Simulation summary

CrCdTe2 (R3m) by PET-OMat-S (machine-learned potential) -> unit cell volume (hexagonal axes) 398.0 Å³, number of formula units Z 3
AuIn (Pm-3m) by r²SCAN+rVV10 -> unit cell volume (2 atoms) 40.64 Å³
Nb2PtCo3 (R-3m) by DFT-r2SCAN -> unit cell volume (hexagonal axes, 18 atoms) 241.9 Å³, volume per atom 13.44 Å³
Ti3TaMn4 (Pmmm) by r²SCAN+rVV10 -> unit cell volume (Z = 1) 105.5 Å³
Hf4CuZn (P4/mcc) by DFT-r2SCAN -> cell volume V 225.6 Å³, number of formula units Z 2
CsNaAg2Se2 (P-3m1) by DFT-PBEsol -> volume of the conventional unit cell 155.3 Å³, number of formula units Z 1
CaCu2Zn2B (P4/mmm) by vdW-DF-cx -> cell volume V 88.96 Å³, number of formula units Z 1, volume per atom 14.83 Å³
ordered Sn0.25Ge0.25Si0.5O2 (P1) by MACE-MPA-0+D3(BJ) (machine-learned potential) -> unit cell volume 196.4 Å³, number of atoms in the cell 12, volume per atom 16.37 Å³